- Sr₂Cu₄AuSb₃ [P4̄m2, no. 115]: r2SCAN Sr 4d projected DOS at the Fermi level (states/eV per Sr atom) 0.21, Cu 3d projected DOS at the Fermi level (states/eV per Cu atom) 0.11, Au 5d projected DOS at the Fermi level (states/eV per Au atom) 0.067, Sb 5s projected DOS at the Fermi level (states/eV per Sb atom) 0.019, Sb 5p projected DOS at the Fermi level (states/eV per Sb atom) 0.41
- WO₂F [Pc, no. 7]: r2SCAN+U largest magnetic moment from the spin density integrated over an atomic sphere 0.45 μB
- K2OsCOBr5 [Pnma], (001) surface, ending in O over Br, C, Br, Br and 2 K: r2SCAN+rVV10 sphere-integrated magnetisation of the outermost osmium atoms 0.43 μB
- K4MgU3N8 [R-3m]: r2SCAN number of electrons in occupied 3p states per K atom 6.0, centre of gravity of the occupied K 3p states with respect to the top of the valence band -13.96 eV, number of electrons in occupied 6d states per U atom 2.1, centre of gravity of the occupied U 6d states with respect to the top of the valence band -2.64 eV, number of electrons in occupied 5f states per U atom 2.6, centre of gravity of the occupied U 5f states with respect to the top of the valence band -1.24 eV
- NaCa₂PuBr₈ [P2/m, no. 10]: r2SCAN+rVV10 μ_0M_s 0.15 T
- Rb2K2Sr3CaSb4 [Fmm2]: r2SCAN a-axis lattice constant 11.20 Å, unit-cell edge length b 11.21 Å, unit-cell parameter c 16.86 Å, density 3.261 g/cm3, ⟨dNN⟩ 3.356 Å
- YMnGe2 [Cmcm]: PBEsol (remark: not the ground state) lowest Γ-point phonon frequency excluding acoustic modes (imaginary reported as negative) 57.99 1/cm
- GdCo₂B₂ [I4/mmm, no. 139]: r2SCAN net magnetization 1.41 μB/atom; vs experiment: saturation moment per atom = 1.4 μB (single crystal)
- Mg₃Al₁₄O₂₄ [Cm, no. 8], aluminum vacancy, on the 4b lattice site at 0.0, 0.25, 0.38: r2SCAN with HSE06 band edges (−2/−3) charge transition level above the VBM 3.12 eV, (−2/−3) charge transition level below the CBM 3.32 eV
- GaP [P4₂/mnm, no. 136]: HSE06 calculated bandgap energy 1.87 eV; vs experiment: GaP (phase not stated): band gap = 2.26 eV (near room temperature)
- BaIrIn₃ [Pnma, no. 62]: r2SCAN g(EF) 0.54 per eV per atom
- YCmO₄ [R3̄m, no. 166]: r2SCAN plasma energy ħω_p 1.78 eV, rms electron group velocity at EF 1.47 ×10⁵ m/s, ρ·λ 25.1 ×10⁻¹⁶ Ω m², smallest intraband plasma frequency 1.27 eV, maximum Drude plasma frequency 1.99 eV, resistivity × MFP along the best axis 20.7 ×10⁻¹⁶ Ω m²
- Li(O₂)₄ [R3̄m, no. 166]: r2SCAN absorption cross section per particle volume (C_abs/V) for a small sphere immersed in water, 400 to 700 nm 7.4 μm²/μm³, absorption cross section per particle volume (C_abs/V) for a small sphere immersed in water, 700 to 1350 nm 18 μm²/μm³
- wurtzite AlN, boron at the aluminum position adjacent to a nitrogen interstitial: r2SCAN (remark: the host may rearrange around B_Al–N_i(-3); B_Al–N_i(-3) may not be converged) (−1/−3) charge transition level above the VBM 4.47 eV
- ScB₄N₅ [I4̄m2, no. 119]: HSE06 calculated smallest direct gap 2.044 eV
- Zr₂NiGa₃ [Cm, no. 8]: r2SCAN reflectivity for light of wavelength 450 nm 48 %, reflectivity for light of wavelength 550 nm 47 %, reflectivity for light of wavelength 633 nm 47 %, reflectivity for light of wavelength 650 nm 48 %
- RbZn(SO4)Cl [P21/c]: r2SCAN B0 20 GPa
- SrInF₅ [C2/c, no. 15]: r2SCAN 1D u_rms(Sr) at 298 K 0.089 Å, 1D u_rms(In) at 298 K 0.074 Å, 1D u_rms(F) at 298 K 0.102 Å
- Mn₂OF₃ [Cmcm, no. 63]: r2SCAN+U Vzz at the O nucleus -9.68 ×10²¹ V/m², asymmetry parameter of the electric field gradient at O 0.12, size of the O NMR quadrupolar coupling CQ 5.99 MHz, highest nuclear quadrupole resonance frequency of oxygen 1.79 MHz
- BaV₈O₂₁ [P1̄, no. 2]: HSE06 calculated bandgap energy 2.41 eV
- a-As₁₉Te₅₉Se₂₂ (at.%): r2SCAN+rVV10 density 5.271 g/cm3, Young's modulus (Y) 18.025 GPa, average CN 2.287, bond length averaged over all bonds 2.653 Å, formation energy E_f 0.078 eV/atom
- K3NaLi2P18 [P1]: HSE06 calculated minimum vertical gap between the valence and conduction bands 2.52 eV, density 1.90 g/cm3, energy above the convex hull of competing phases 29 meV per atom
- PrCoAl₄ [Pmma, no. 51], holes in the valence band: HSE06 S (600 K, doping 1e+18 cm⁻³) -15 μV/K, S (600 K, doping 1e+19 cm⁻³) -14 μV/K, S (600 K, doping 1e+20 cm⁻³) -11 μV/K, S (600 K, doping 1e+21 cm⁻³) 25 μV/K
- Zr₃S₂Se₂Te₂ [P3m1, no. 156]: HSE06+D3(BJ) (remark: doubtful: it includes the strain energy of another functional's geometry) E_form -1.45 eV/atom